First-principles data

LaZn3N3 (P63/mmc, hexagonal) was studied in r2SCAN, where its energy above the convex hull equals 14 meV atom⁻¹, its E_coh per atom equals 3.72 eV per atom and its ρ equals 6.72 g/cm³.
Within HSE06, strontium-site lanthanum (La_Sr) in SrZn2As2 (P-3m1, trigonal) is found to have a (+/0) level relative to the valence band maximum of 1.14 eV and a donor ionization energy (+/0) of 0.00 eV.
RbIBr3 (Pmmn) was studied in r²SCAN+rVV10, where its EFG V_zz (Rb) equals -3.17 ×10²¹ V/m², its Rb quadrupolar asymmetry parameter η_Q equals 0.05, its absolute value of the nuclear quadrupole coupling constant of rubidium equals 10.2 MHz, its highest Rb NQR frequency equals 5.11 MHz, its EFG V_zz (I) equals 116 ×10²¹ V/m² and its I quadrupolar asymmetry parameter η_Q equals 0.97.
Within r²SCAN+rVV10 with HSE06 band edges, a film of Ir4Si5(001) on Ge(111) (remark: this method failed a lab check: a barrier's change between two metals on one substrate) is found to have a Φ_Bn of 0.83 eV and a Φ_Bp of -0.16 eV.